Calculated properties

formula	space group	functional	effective mass of holes at 5° to the c-axis [m_e]	hole effective mass along b [m_e]	mh* (5° from a*) [m_e]
Sr2Ti4O9F2	C2/m	r²SCAN	2.2	6.3	7.2